Simulation summary

tetragonal ScTiSb (scandium titanium antimonide) (P4/nmm)
functional: DFT (r2SCAN)
unit-cell volume: 125.9 Å³
number of formula units Z: 2

monoclinic intermetallic MnFePd4Al8 (P2/m)
functional: PET-OMat-S (machine-learned potential)
volume of the unit cell (14 atoms): 210.8 Å³

tetragonal intermetallic Mg4Pt5Cu (P4/mmm)
functional: DFT-PBEsol
unit-cell volume: 148.8 Å³
number of atoms in the cell: 10
volume per atom: 14.88 Å³

cubic intermetallic Ta3Sn (Pm-3n)
functional: DFT-PBEsol
volume of the conventional unit cell: 145.6 Å³
number of atoms in the cell: 8

monoclinic Al2In3SbSe6 (C2/m)
functional: DFT-PBEsol
volume of the conventional unit cell (Z = 2): 580.8 Å³
volume per atom: 24.20 Å³

trigonal Mo2CrBa2KO9 (P-3m1)
functional: DFT (r2SCAN)
unit cell volume: 188.2 Å³
number of atoms in the cell: 15

Tl5Te3 (I4/mcm)
functional: DFT (r2SCAN)
cell volume V: 1052 Å³
number of atoms in the cell: 32
volume per atom: 32.88 Å³

trigonal W2Se3Te (P3m1)
functional: PBE+D3(BJ)
unit-cell volume: 250.7 Å³
number of atoms in the cell: 12

Nb2SC MAX phase
functional: DFT-PBEsol
unit cell volume (8 atoms): 106.7 Å³

orthorhombic AlRbSi2O6 (C2221)
functional: DFT (LDA)
cell volume: 598.0 Å³
number of formula units Z: 4
volume per atom: 14.95 Å³

tetragonal intermetallic Ti8Pd (I4/mmm)
functional: DFT (r2SCAN)
volume of the unit cell (18 atoms): 299.4 Å³

MgGa2O4 (R3m)
functional: MACE-MPA-0 (machine-learned potential)
cell volume V (hexagonal axes, Z = 6): 447.1 Å³

orthorhombic HgMg5STe5 (Pmm2)
functional: MACE-MPA-0 (machine-learned potential)
volume of the conventional unit cell: 395.2 Å³
number of atoms in the cell: 12

cubic Hf3SnO8 (hafnium tin oxide) (P-43m)
functional: DFT-PBEsol
volume of the unit cell: 131.8 Å³
number of atoms in the cell: 12
volume per atom: 10.98 Å³

HfZr3Pd2 (P4mm)
functional: vdW-DF3-opt1
unit-cell volume: 116.2 Å³
number of formula units Z: 1

tetragonal intermetallic MgPt4Zn8 (I4/mmm)
functional: DFT (r2SCAN)
unit cell volume (26 atoms): 407.7 Å³
volume per atom: 15.68 Å³

orthorhombic Pb2Zn2SSe2Te (Amm2)
functional: DFT (r2SCAN)
volume of the unit cell (16 atoms): 481.5 Å³
volume per atom: 30.10 Å³

tetragonal Mg2SeTe (I-42d)
functional: DFT (r2SCAN)
unit cell volume: 477.0 Å³
number of atoms in the cell: 16

rhombohedral AlInGa2O6 (aluminum indium gallium oxide) (R3)
functional: DFT-PBEsol
cell volume V (hexagonal axes): 302.4 Å³
number of atoms in the cell: 30
volume per atom: 10.08 Å³

rhombohedral La2PbSnO6 (lanthanum lead tin oxide) (R-3)
functional: PBE+U
volume of the unit cell (hexagonal axes, 30 atoms): 497.2 Å³

tetragonal Pd3TiPt4Si2Ge2 (I4mm)
functional: PET-OMat-S (machine-learned potential)
volume of the conventional unit cell: 383.1 Å³
number of atoms in the cell: 24

alpha-titanium
functional: PET-MAD-S 1.6 (machine-learned potential)
volume of the unit cell: 34.89 Å³
number of atoms in the cell: 2
volume per atom: 17.45 Å³

monoclinic SrH4O2BrCl (Cm)
functional: MS1
unit cell volume: 344.2 Å³
number of atoms in the cell: 18

orthorhombic MgZr2O5 (magnesium zirconium oxide) (Cmcm)
functional: DFT (r2SCAN)
volume of the unit cell: 430.7 Å³
number of formula units Z: 4
volume per atom: 13.46 Å³

orthorhombic V3AlO6F2 (Pmm2)
functional: r2SCAN+U
conventional cell volume: 120.8 Å³
number of atoms in the cell: 12

cubic PbClI (F-43m)
functional: DFT-PBEsol
conventional cell volume (12 atoms): 404.5 Å³

monoclinic intermetallic Mg2RhAu6 (C2/m)
functional: DFT (r2SCAN)
cell volume: 303.8 Å³
number of formula units Z: 2

rhombohedral intermetallic Pt2AuCu (R-3m)
functional: r2SCAN+D3(BJ)
cell volume V (hexagonal axes): 177.0 Å³
number of atoms in the cell: 12

rhombohedral intermetallic Ni3Ir2 (R-3m)
functional: DFT (r2SCAN)
conventional cell volume (hexagonal axes): 186.3 Å³
number of atoms in the cell: 15

trigonal Al3Ga3P2Sb4 (P3m1)
functional: PET-MAD-S 1.6 (machine-learned potential)
cell volume: 315.4 Å³
number of formula units Z: 1

PdCuSn2 (Fm-3m)
functional: DFT-PBEsol
unit-cell volume: 291.7 Å³
number of formula units Z: 4
volume per atom: 18.23 Å³

monoclinic WC3O8 (C2)
functional: DFT-PBE
cell volume V (24 atoms): 232.2 Å³